First-principles data

| formula | space group | theory | calculated band gap [eV] |
|---|---|---|---|
| Br6In2Pb | R3 | vdW-DF-C09 | 1.59 |